{"formula": "ScSe2", "sg": "P-1, triclinic", "xc": "r²SCAN+rVV10", "volume of the unit cell (Z = 2) [Å³]": 151.3, "volume per atom [Å³]": 25.21}
{"formula": "Bi2Pb3Se6", "sg": "R-3m, rhombohedral", "xc": "vdW-DF3-opt2", "volume of the unit cell (hexagonal axes, Z = 3) [Å³]": 956.0, "volume per atom [Å³]": 28.97}